Calculated properties

Q: What does PET-OMat-S (machine-learned potential) give for Sc6In3PN2 (C2/m)?
A: The conventional cell volume (Z = 2) is 453.7 Å³.

Q: What does GGA-PBE give for MgCdZnTe₃ (Imm2)?
A: The conventional cell volume (Z = 2) is 396.9 Å³.

Q: What does r²SCAN give for Ba₂TaNbC₂N₂ (Pmma)?
A: The conventional cell volume is 280.0 Å³, the number of formula units Z is 2 and the volume per atom is 17.50 Å³.

Task: estimate the HSE06 result for NiGe₅As₄ (I4̄).
Answer: conventional cell volume (20 atoms) 438.8 Å³

Task: estimate the GGA-PBEsol result for SrZn₂AlSi (I4mm).
Answer: conventional cell volume 192.7 Å³ and number of formula units Z 2

Task: estimate the GGA-PBE result for PbCaZrHfO₆ (F4̄3m).
Answer: conventional cell volume 569.5 Å³ and number of atoms in the cell 40

Task: estimate the GGA-PBEsol result for URuGa (P-62m).
Answer: conventional cell volume 157.2 Å³ and number of atoms in the cell 9

Task: estimate the GGA-PBEsol result for YZrIr₂Al (I4̄m2).
Answer: conventional cell volume (Z = 2) 194.8 Å³

Task: estimate the r²SCAN result for Y2FeNi (Amm2).
Answer: conventional cell volume (8 atoms) 170.6 Å³ and volume per atom 21.32 Å³

Task: estimate the MACE-MPA-0 (machine-learned potential) result for Fe6PtPd (Cm).
Answer: conventional cell volume (48 atoms) 625.9 Å³

Task: estimate the PET-OMAD-S (machine-learned potential) result for Al₂B₄N₅P (R3).
Answer: conventional cell volume (hexagonal axes) 316.8 Å³ and number of formula units Z 3

Q: What does r²SCAN+U give for BiFeO3 (Pc)?
A: The conventional cell volume (10 atoms) is 139.4 Å³ and the volume per atom is 13.94 Å³.

Q: What does GGA-PBE give for InBi (R-3m)?
A: The conventional cell volume (hexagonal axes, 6 atoms) is 181.5 Å³.

Q: What does r²SCAN give for MgCNi₃ (Pm3̄m)?
A: The conventional cell volume (Z = 1) is 54.23 Å³ and the volume per atom is 10.85 Å³.

Task: estimate the GGA-PBEsol result for Zr3SiC (Pm-3m).
Answer: conventional cell volume 86.98 Å³ and number of atoms in the cell 5

Q: What does r²SCAN give for Ti₄Mo₂IrCu (P4/mmm)?
A: The conventional cell volume is 119.8 Å³, the number of atoms in the cell is 8 and the volume per atom is 14.98 Å³.

Task: estimate the r²SCAN result for K₂SnCl₆ (P2₁/c).
Answer: conventional cell volume (18 atoms) 509.5 Å³

Task: estimate the r²SCAN+rVV10 result for Ba₂Ga₃Ge (Fmmm).
Answer: conventional cell volume (Z = 8) 1338 Å³

Task: estimate the r²SCAN result for Zr6Co2Ru (Immm).
Answer: conventional cell volume (36 atoms) 680.8 Å³ and volume per atom 18.91 Å³

Task: estimate the GGA-PBE result for In₂O₃ (Pbcn).
Answer: conventional cell volume 257.1 Å³ and number of atoms in the cell 20

Task: estimate the rev-vdW-DF2 result for SnPbSi₆ (P4̄2m).
Answer: conventional cell volume (Z = 1) 196.0 Å³

Q: What does GGA-PBE give for WVO₄ (Cmmm)?
A: The conventional cell volume (Z = 2) is 130.3 Å³.

Task: estimate the r²SCAN+rVV10 result for TlBiO₂ (P2₁/m).
Answer: conventional cell volume 160.2 Å³, number of atoms in the cell 8 and volume per atom 20.03 Å³

Q: What does rev-vdW-DF2 give for cubic BN?
A: The conventional cell volume is 47.45 Å³ and the number of atoms in the cell is 8.

Q: What does PET-OMAD-S (machine-learned potential) give for Li₂GeTe₃ (Imm2)?
A: The conventional cell volume (Z = 2) is 352.9 Å³.

Task: estimate the PET-OMat-S (machine-learned potential) result for InGaAlAs₃ (Imm2).
Answer: conventional cell volume 306.5 Å³, number of formula units Z 2 and volume per atom 25.54 Å³

Task: estimate the r²SCANh result for TiO2 (I4/mmm).
Answer: conventional cell volume 282.0 Å³, number of formula units Z 8 and volume per atom 11.75 Å³

Task: estimate the SG4 result for Cd4Hg2SeSTe4 (C222).
Answer: conventional cell volume (Z = 2) 758.1 Å³

Q: What does SCAN give for HfAgCuAl (F4̄3m)?
A: The conventional cell volume (Z = 4) is 253.3 Å³.

Q: What does r²SCAN give for MnCr2Te2Se2 (R3m)?
A: The conventional cell volume (hexagonal axes, 42 atoms) is 1024 Å³.

Q: What does GGA-PBEsol give for Sn₄Ge₄SeSTe₆ (P1̄)?
A: The conventional cell volume (16 atoms) is 431.1 Å³ and the volume per atom is 26.95 Å³.

Q: What does r²SCAN give for Na₂FeAlMo₂O₁₀ (P6̄m2)?
A: The conventional cell volume (Z = 4) is 838.4 Å³.